Simulation summary

With HSE06, we obtain for RbYZnCl6 in P-31c, no. 163 a computed band gap of 5.94 eV.

With r2SCAN+rVV10 with HSE06 band edges, we obtain for Sr-site La in Ba3Sr3Sb2N2 in P63/mmc, no. 194 (remark: further charges may be stable) a transition level above valence band (+1/0) of 1.34 eV and a transition level below conduction band (+1/0) of 0.01 eV.

With r²SCAN, we obtain for Nb5V2Mo4 in C2/m, no. 12 a permittivity at 633 nm (ε1) of -4.0 and a permittivity at 633 nm (ε2) of 28.

With r²SCAN, we obtain for NaCa2IO6 in P21/c a quadrupole coupling size (Ca) of 2.59 MHz, a highest NQR line (Ca) of 0.516 MHz, a field gradient Vzz (I) of 0.70 ×10²¹ V/m², a field gradient's asymmetry (I) of 0.62, a quadrupole coupling size (I) of 11.7 MHz and a highest NQR line (I) of 3.29 MHz.

Calculations on copper manganese arsenide in Pnma, no. 62 (double counting: fixed, bands: r2scan, kelvin: 600) with r2SCAN+DMFT at 600 K with a fixed double counting yield a resistivity's change with a tenth of the assumed scattering rate of 2 %, a paramagnet's power factor at 600 K by DMFT of 0.5 μW/(cm K²) and a paramagnet's electronic thermal conductivity at 600 K by DMFT of 4.6 W/(m K).

Calculations on a (01-11) slab of ScZr2NbFe8 in P3m1, no. 156 with r2SCAN+rVV10 yield a surface energy of 2.72 J/m².

With PBEsol, we obtain for NaAg2AlF6 in Fm-3m (at 3 GPa) a mean electron effective mass of 0.45 electron masses.

Calculations on Sc2MnPd in P4/mmm, no. 123 with r²SCAN yield a shear modulus of 36.9 GPa, a Young's modulus of 96.5 GPa, a Poisson ratio of 0.31, a density of 5.66 g/cm³, a hydrostatic bulk modulus of 84.4 GPa and a universal anisotropy index of 0.22.

Calculations on a (001) slab of Ti5VRh6 in Immm, no. 71 (film 6.0 angstroms in thickness) with r²SCAN yield a work function of 4.39 eV.

With r2SCAN+D3(BJ), we obtain for Zr4In2AlGa in Cmmm, no. 65 (biaxial ε_∥ = +1%, (001) plane) a volume of 20.5 Å³ per atom.

With PBEsol, we obtain for Mg2Sb2S4BrCl in Cm, no. 8 a static dielectric constant of 23.0.

With r2SCAN+U, we obtain for Bi2CuO3(SO4) in C2/c a mean Bader charge (Bi) of 2.03 e, a mean Bader charge (Cu) of 1.22 e, a mean Bader charge (S) of 4.04 e and a mean Bader charge (O) of -1.33 e.

With HSE06, we obtain for a pair made of Hf-site Ti and Hf-site Si in hafnia in Pca21, no. 29 (remark: the host may rearrange around Si_Hf–Ti_Hf(+2); the host may rearrange around Ti_Hf(+2)) a binding energy (positive if they attract) (Fermi level at the host's own trapped hole's level) of 0.35 eV.

With PET-OMat-S (machine-learned potential), we obtain for LiTiCoSn in F-43m a formation energy of -0.43 eV per atom.

Calculations on Ho3Tl5 in Cmcm with r²SCAN (remark: metallic, and in good metals electrons carry most of the heat) yield a bulk over shear modulus of 2.67, a longitudinal sound speed of 2.79 km/s, a transverse sound speed of 1.40 km/s, a mean sound speed of 1.57 km/s, a Debye temperature of 157 K and a minimum lattice thermal conductivity of 0.35 W/(m K).

With r2SCAN+rVV10, we obtain for HfSi2(010) grown on Ba2SnO4(001) a shortest distance across of 1.63 Å and an interface dipole of 3.25 eV.